formula, space group, theory, result
Y2MgIr2, Immm, DFT-r2SCAN, total magnetic moment per formula unit 0.00 μB
Sc6S5, C2/m, DFT-r2SCAN, total magnetic moment 0.00 μB per formula unit